First-principles data

r²SCAN+rVV10 run on K10Cd4Si4S17 (R3c, No. 161) finished: mean atomic volume = 26.8 Å^3/atom